O6 Pb2 Sb1 Y1 (Fm-3m, cubic)
functional: evGW0@r²SCAN
E_onset (α = 10 μm⁻¹): 3.766 eV
reflectivity R(λ = 589 nm): 18.41 %
n(589 nm): 2.503
absorption index k at 589 nm: 0.000
n(193 nm): 2.001
absorption index k at 193 nm: 1.739